Calculated properties

## Ni$_{2}$B/diamond(001) Schottky junction
r2SCAN results
interface energy: 3.60 J/m²

## Zr/GaSb(001) Schottky junction
r2SCAN results
interface energy: -0.78 J/m²

## RhSb on SiGe(001)
r2SCAN results
interface energy: 0.55 J/m²

## CoSi/4H-SiC(000$\bar{1}$) Schottky junction
r2SCAN results
interface energy: 2.08 J/m²

## CoSn2 on ZnO(10-10)
r2SCAN results
interface energy: 1.06 J/m²

## YPd3 on c-BN(001)
r2SCAN results
interface energy: 3.60 J/m²

## ScNi on H-terminated diamond(001)
r2SCAN results
interface energy: 1.56 J/m²

## LaOs$_{2}$/InGaAs$_{2}$(110) Schottky junction
r2SCAN results
interface energy: -1.16 J/m²

## Hf3Si2 on H-terminated diamond(001)
r2SCAN results
interface energy: 2.28 J/m²

## NbNi3 on ZnO(0001)
r2SCAN results
interface energy: 1.53 J/m²

## Ir/CdZnTe$_{2}$(001) Schottky junction
r2SCAN results
interface energy: 1.33 J/m²

## Sc$_{3}$RuC$_{4}$/ZnSe(110) Schottky junction
r2SCAN results
interface energy: -0.96 J/m²